r²SCAN+rVV10 run on ordered Mg0.25Hg0.5Zn0.25Se in I-42m, temperature: 300 finished: lattice thermal conductivity in its best direction at 300 K by the Boltzmann equation in r2SCAN = 1.26 W/(m K), mean lattice thermal conductivity with one isotope of each element at 300 K by the Boltzmann equation in r2SCAN = 1.05 W/(m K), share of the heat-carrying phonons' scattering that is by four-phonon collisions in r2SCAN with dispersion forces at 300 K = 37 %, free path beyond which half of the heat is carried at 300 K by the Boltzmann equation in r2SCAN = 6.8 nm, lattice thermal conductivity along a at 300 K by the Boltzmann equation in r2SCAN = 1.26 W/(m K), lattice thermal conductivity along b at 300 K by the Boltzmann equation in r2SCAN = 1.26 W/(m K)
r2SCAN meta-GGA run on scheelite-type strontium molybdate(VI) finished: lattice thermal conductivity in its best direction at 300 K by the Boltzmann equation in r2SCAN = 3.89 W/(m K)
r²SCAN+rVV10 run on GaCdSbTe in Pmn2_1, temperature: 300 finished: lattice thermal conductivity in its best direction at 300 K by the Boltzmann equation in r2SCAN = 6.78 W/(m K), mean lattice thermal conductivity with one isotope of each element at 300 K by the Boltzmann equation in r2SCAN = 5.50 W/(m K), share of the heat-carrying phonons' scattering that is by four-phonon collisions at 300 K by the Boltzmann equation in r2SCAN = 19.2 %, free path beyond which half of the heat is carried at 300 K by the Boltzmann equation in r2SCAN = 113.2 nm, lattice thermal conductivity along a at 300 K by the Boltzmann equation in r2SCAN = 6.78 W/(m K), lattice thermal conductivity along b at 300 K by the Boltzmann equation in r2SCAN = 4.31 W/(m K)
r2SCAN meta-GGA run on pyrochlore lanthanum stannate, temperature: 300 finished: lattice thermal conductivity in its best direction at 300 K by the Boltzmann equation in r2SCAN = 7.36 W/(m K), mean lattice thermal conductivity with one isotope of each element at 300 K by the Boltzmann equation in r2SCAN = 7.39 W/(m K), share of the heat-carrying phonons' scattering that is by four-phonon collisions at 300 K by the Boltzmann equation in r2SCAN = 6.2 %, free path beyond which half of the heat is carried at 300 K by the Boltzmann equation in r2SCAN = 104.9 nm, lattice thermal conductivity along a at 300 K by the Boltzmann equation in r2SCAN = 7.36 W/(m K), lattice thermal conductivity along b at 300 K by the Boltzmann equation in r2SCAN = 7.36 W/(m K)
r2SCAN meta-GGA run on TaCu2CsSe4 in Ama2, temperature: 300 finished: lattice thermal conductivity in its best direction at 300 K by the Boltzmann equation in r2SCAN = 1.17 W/(m K), mean lattice thermal conductivity with one isotope of each element at 300 K by the Boltzmann equation in r2SCAN = 0.68 W/(m K), share of the heat-carrying phonons' scattering that is by four-phonon collisions at 300 K by the Boltzmann equation in r2SCAN = 17.7 %, free path beyond which half of the heat is carried at 300 K by the Boltzmann equation in r2SCAN = 14.5 nm, lattice thermal conductivity along a at 300 K by the Boltzmann equation in r2SCAN = 0.60 W/(m K), lattice thermal conductivity along b at 300 K by the Boltzmann equation in r2SCAN = 0.25 W/(m K)
r2SCAN meta-GGA run on ordered Hg0.5Cd0.25Zn0.25S in I-42m finished: lattice thermal conductivity in its best direction at 300 K by the Boltzmann equation in r2SCAN = 1.43 W/(m K)
r²SCAN+rVV10 run on VCu3TeS3 in R3m, temperature: 300, grain: 50 finished: lattice thermal conductivity in its best direction at 300 K by the Boltzmann equation in r2SCAN = 9.46 W/(m K), mean lattice thermal conductivity with one isotope of each element at 300 K by the Boltzmann equation in r2SCAN = 9.57 W/(m K), share of the heat-carrying phonons' scattering that is by four-phonon collisions at 300 K by the Boltzmann equation in r2SCAN = 13.0 %, free path beyond which half of the heat is carried at 300 K by the Boltzmann equation in r2SCAN = 129.1 nm, lattice thermal conductivity along a at 300 K by the Boltzmann equation in r2SCAN = 9.15 W/(m K), lattice thermal conductivity along b at 300 K by the Boltzmann equation in r2SCAN = 9.15 W/(m K)
r2SCAN meta-GGA run on CuPN2 in R-3m, temperature: 300 finished: lattice thermal conductivity in its best direction at 300 K by the Boltzmann equation in r2SCAN = 127.06 W/(m K), mean lattice thermal conductivity with one isotope of each element at 300 K by the Boltzmann equation in r2SCAN = 125.65 W/(m K), share of the heat-carrying phonons' scattering that is by four-phonon collisions at 300 K by the Boltzmann equation in r2SCAN = 9.3 %, free path beyond which half of the heat is carried at 300 K by the Boltzmann equation in r2SCAN = 190.8 nm, lattice thermal conductivity along a at 300 K by the Boltzmann equation in r2SCAN = 118.83 W/(m K), lattice thermal conductivity along b at 300 K by the Boltzmann equation in r2SCAN = 118.83 W/(m K)
r2SCAN meta-GGA run on AlZn2CuTe4 in I-4, temperature: 300 finished: lattice thermal conductivity in its best direction at 300 K by the Boltzmann equation in r2SCAN = 11.87 W/(m K), mean lattice thermal conductivity with one isotope of each element at 300 K by the Boltzmann equation in r2SCAN = 11.87 W/(m K), share of the heat-carrying phonons' scattering that is by four-phonon collisions at 300 K by the Boltzmann equation in r2SCAN = 15.1 %, free path beyond which half of the heat is carried at 300 K by the Boltzmann equation in r2SCAN = 224.0 nm, lattice thermal conductivity along a at 300 K by the Boltzmann equation in r2SCAN = 11.87 W/(m K), lattice thermal conductivity along b at 300 K by the Boltzmann equation in r2SCAN = 11.87 W/(m K)
r²SCAN+rVV10 run on TlCuTiS3 in Cmc21, temperature: 300 finished: lattice thermal conductivity in its best direction at 300 K by the Boltzmann equation in r2SCAN = 2.72 W/(m K), mean lattice thermal conductivity with one isotope of each element at 300 K by the Boltzmann equation in r2SCAN = 1.37 W/(m K), share of the heat-carrying phonons' scattering that is by four-phonon collisions at 300 K by the Boltzmann equation in r2SCAN = 18.0 %, free path beyond which half of the heat is carried at 300 K by the Boltzmann equation in r2SCAN = 3.8 nm, lattice thermal conductivity along a at 300 K by the Boltzmann equation in r2SCAN = 2.72 W/(m K), lattice thermal conductivity along b at 300 K by the Boltzmann equation in r2SCAN = 0.47 W/(m K)
r2SCAN meta-GGA run on ZnAlBS4 in I-4 finished: lattice thermal conductivity in its best direction at 300 K by the Boltzmann equation in r2SCAN = 16.36 W/(m K)
r2SCAN meta-GGA run on BeMgGeO4 in Pnma, temperature: 300 finished: lattice thermal conductivity in its best direction at 300 K by the Boltzmann equation in r2SCAN = 20.20 W/(m K), mean lattice thermal conductivity with one isotope of each element at 300 K by the Boltzmann equation in r2SCAN = 17.35 W/(m K), share of the heat-carrying phonons' scattering that is by four-phonon collisions at 300 K by the Boltzmann equation in r2SCAN = 2.7 %, free path beyond which half of the heat is carried at 300 K by the Boltzmann equation in r2SCAN = 56.1 nm, lattice thermal conductivity along a at 300 K by the Boltzmann equation in r2SCAN = 10.56 W/(m K), lattice thermal conductivity along b at 300 K by the Boltzmann equation in r2SCAN = 20.20 W/(m K)
r2SCAN meta-GGA run on Ga8BiAs7 in F-43m finished: lattice thermal conductivity in its best direction at 300 K by the Boltzmann equation in r2SCAN = 18.49 W/(m K)
r²SCAN+rVV10 run on B1 barium monotelluride finished: lattice thermal conductivity in its best direction at 300 K by the Boltzmann equation in r2SCAN = 9.78 W/(m K)
r2SCAN meta-GGA run on W2CuLaO8 in P-1 finished: lattice thermal conductivity in its best direction at 300 K by the Boltzmann equation in r2SCAN = 1.97 W/(m K), ratio of the lattice thermal conductivity to the linear expansion at 300 K in r2SCAN = 0.33 MW/m
r²SCAN+rVV10 run on Zn2MgTe3 in Cc finished: lattice thermal conductivity in its best direction at 300 K by the Boltzmann equation in r2SCAN = 12.63 W/(m K)